Computed values

r²SCAN run on Mn2CoSn (space group Imm2), dilute Si solute (remark: it replaces Sn; with a chemical potential of 0.0 eV for the replaced atom) finished: heat of solution from its element = -0.53 eV
r²SCAN run on MgCu2Zn2 (space group R-3m, no. 166) finished: field gradient Vzz (Mg) = 0.72 ×10²¹ V/m², field gradient's asymmetry (Mg) = 0.00, quadrupole coupling size (Mg) = 3.44 MHz, highest NQR line (Mg) = 1.03 MHz, field gradient Vzz (Cu) = -1.44 ×10²¹ V/m², field gradient's asymmetry (Cu) = 0.00
PET-OMat-S (machine-learned potential) run on La2Rh3Ge (space group R-3m, no. 166), -3% (0001) biaxial strain finished: lowest optical phonon at the zone centre (negative if imaginary) = 71.59 cm⁻¹
r²SCAN run on RbPtNp2S4 (space group Cmcm) finished: sizes of spin moments (with spin-orbit coupling, Pt) = 0.08 μB, sizes of spin moments (with spin-orbit coupling, Np) = 3.28 μB, net spin moment (with spin-orbit coupling) = 7.01 μB per formula unit